First-principles data

## GaB<sub>3</sub>N<sub>3</sub>P in No. 156
PBEsol results
volume: 9 Å³ per atom